First-principles data

Ta3Cu2Al3 (space group P3m1, No. 156) by r2SCAN -> cell volume V (8 atoms) 131.4 Å³
SnSi5C4Ge2 (space group P3m1) by PET-OMat-S (machine-learned potential) -> cell volume V 174.7 Å³, number of formula units Z 1, volume per atom 14.56 Å³
Ba2Bi6O8Se3 (space group P-4m2, No. 115) by BEEF-vdW -> cell volume V (Z = 1) 434.2 Å³
At2BrCl5 (space group Cm, No. 8) by r²SCAN+D3(BJ) (remark: doubtful: it relaxed to a cell whose proportions differ from the given one's by over 8%) -> cell volume V 521.3 Å³, number of formula units Z 2
LiZnP (space group F-43m) by PET-OMAD-S+D3(BJ) (machine-learned potential) -> cell volume V 174.3 Å³, number of formula units Z 4
Ag3AsSe3 (space group R3c) by PBE -> cell volume V (hexagonal axes) 1052 Å³, number of formula units Z 6
Ca2GeSi (space group Amm2, No. 38) by SCAN -> cell volume V 192.4 Å³, number of atoms in the cell 8
orthorhombic BaI2 (space group Pnma, No. 62) by rVV10 -> cell volume V 510.8 Å³, number of formula units Z 4
NaCdF3 (space group R3c, No. 161) by LDA -> cell volume V (hexagonal axes) 397.4 Å³, number of atoms in the cell 30
Tl2PtCl6 (space group Fm-3m, No. 225) by r²SCAN+rVV10 -> cell volume V 912.2 Å³, number of formula units Z 4
MnRh2Cd4 (space group P4/mmm, No. 123) by BEEF-vdW -> cell volume V 138.2 Å³, number of formula units Z 1, volume per atom 19.74 Å³
Nb2Os (space group P-3m1, No. 164) by SCAN+rVV10 -> cell volume V 97.12 Å³, number of formula units Z 2
Hf2Ir2BiSb (space group P-4m2, No. 115) by LDA -> cell volume V (6 atoms) 123.3 Å³, volume per atom 20.54 Å³
Na2Cu2TiS4 (space group P42/mcm) by r²SCAN+rVV10 -> cell volume V (Z = 2) 352.1 Å³
Y3ZnHgIn (space group I4/mmm, No. 139) by PET-OMat-S (machine-learned potential) -> cell volume V 606.1 Å³, number of formula units Z 4, volume per atom 25.25 Å³
Ca6AuMg (space group C2/m, No. 12) by PET-OMAD-S (machine-learned potential) -> cell volume V 530.8 Å³, number of atoms in the cell 16
Mg3ZnO4 (space group Pmmm) by rSCAN -> cell volume V (8 atoms) 74.62 Å³, volume per atom 9.327 Å³
Ba2PbMoO6 (space group I4/m, No. 87) by r2SCAN -> cell volume V 320.5 Å³, number of atoms in the cell 20
AuTaO3 (space group C2/m, No. 12) by r2SCAN -> cell volume V (40 atoms) 594.8 Å³
La3NPSb (space group P2_1/m, No. 11) by PBEsol -> cell volume V 350.8 Å³, number of atoms in the cell 12
CuFeSc2O5 (space group P-6m2, No. 187) by r²SCAN+U+rVV10 -> cell volume V (Z = 1) 107.5 Å³
Ag3Se2 (space group Fdd2, No. 43) by r2SCAN -> cell volume V (40 atoms) 887.2 Å³, volume per atom 22.18 Å³
NiCu2Au8 (space group C2/m, No. 12) by r2SCAN -> cell volume V (Z = 2) 349.4 Å³, volume per atom 15.88 Å³
Al2BiSbO8 (space group Immm, No. 71) by PBEsol -> cell volume V (24 atoms) 257.9 Å³, volume per atom 10.75 Å³
MoPt3P5 (space group Pca2_1, No. 29) by r²SCAN+rVV10 -> cell volume V (72 atoms) 1115 Å³
NbNiGe (space group Pnma) by r2SCAN -> cell volume V (12 atoms) 169.7 Å³
FrPa2F11 (space group Ibam, No. 72) by r2SCAN -> cell volume V (Z = 4) 1361 Å³
W3TeSe5 (space group Cm) by optB86b-vdW -> cell volume V (18 atoms) 388.4 Å³, volume per atom 21.58 Å³
Sc2GaAlN4 (space group I-4, No. 82) by PBEsol -> cell volume V 199.9 Å³, number of formula units Z 2
IrGe (space group Pnma, No. 62) by PBEsol -> cell volume V 123.4 Å³, number of atoms in the cell 8
Ga4Al3NSb6 (space group R3m) by PBEsol -> cell volume V (hexagonal axes, Z = 3) 1100 Å³, volume per atom 26.19 Å³
CrGe2 (space group I4/mmm, No. 139) by PBEsol -> cell volume V (Z = 2) 80.78 Å³